At the DFT-r2SCAN level, BaCaFeN$_{2}$ (barium calcium iron nitride) (space group C2/m) shows a volume per atom of 19.7 Å³/atom.
According to PBE+D3(BJ), an isolated sheet of 3R-MoS$_{2}$ (4L) has a calculated band gap of 0.89 eV.